Q: What does PBEsol+SOC give for hexagonal CsVCl3 (P63/mmc) (remark: other calculations of this phase find no net moment)?
A: The total magnetic moment is 3.00 μB/formula unit.

Q: What does r2SCAN+rVV10 give for AuBr3 (P21/c)?
A: The total magnetic moment is 0.00 μB/formula unit.

Task: estimate the vdW-DF3-opt2 result for Cr2CdS4 thiospinel.
Answer: total magnetic moment 6.00 μB/formula unit

Q: What does DFT-HSE06 give for Pd2CsO3 (R-3m)?
A: The total magnetic moment is 0.00 μB/formula unit.

Q: What does DFT-r2SCAN give for CuMgSO4F (P-1)?
A: The total magnetic moment is 0.00 μB/formula unit.

Q: What does DFT-r2SCAN give for Th2AlSiN5 (Ima2)?
A: The total magnetic moment is 0.00 μB/formula unit.

Task: estimate the DFT-r2SCAN result for AlNi2Ho2 (Immm) (remark: 4f moments left out).
Answer: total magnetic moment 0.00 μB/formula unit

Q: What does DFT-r2SCAN give for BePtMn3 (I4mm) (remark: the magnetic order is undecided)?
A: The total magnetic moment is 0.00 μB/formula unit.

Task: estimate the r2SCAN+U result for SnFeLaSrO6 (Pc).
Answer: total magnetic moment 0.00 μB/formula unit

Task: estimate the DFT-r2SCAN result for WScB4 (P2/m).
Answer: total magnetic moment 0.00 μB/formula unit

Task: estimate the DFT-PBEsol result for Co5Cr (Amm2) (remark: doubtful).
Answer: total magnetic moment 4.50 μB/formula unit

Task: estimate the r2SCAN+rVV10 result for SO2F2 (Fmm2).
Answer: total magnetic moment 0.00 μB/formula unit

Task: estimate the DFT-r2SCAN result for Pb3NiCa (Pm-3m).
Answer: total magnetic moment 0.00 μB/formula unit

Q: What does DFT-r2SCAN give for LiAsO3 (Pnma)?
A: The total magnetic moment is 0.00 μB/formula unit.

Q: What does DFT-r2SCAN give for Na3TbTl4 (Im-3m) (remark: 4f moments left out)?
A: The total magnetic moment is 0.00 μB/formula unit.

Q: What does r2SCAN+rVV10 give for CsCuMg2Te3 (Ama2)?
A: The total magnetic moment is 0.00 μB/formula unit.